Simulation summary

[r²SCAN] TcRhGa2 in Fm-3m: net magnetic moment = 0.00 μB/formula unit
[LDA+U] FeOI in P2/c: magnetic moment per formula unit = 0.00 μB
[r2SCAN+rVV10] Rb2CdGeSe4 in I-42m: total spin moment per formula unit = 0.00 μB
[PBE] PdBaLiGe in P2₁/m: net moment = 0.00 μB/formula unit
[r2SCAN+rVV10] CdCsSb in P4/nmm: total magnetic moment per formula unit = 0.00 Bohr magnetons
[LDA] GaPdRhFe in F-43m (remark: another spin order may be lower): magnetic moment = 3.35 μB per formula unit
[r2SCAN+rVV10] LiMgGa3SiTe2Se6 in P1: net moment per formula unit = 0.00 μB
[r²SCAN] Ga₂LiS₂Br in P3m1: total spin moment = 0.00 μB/formula unit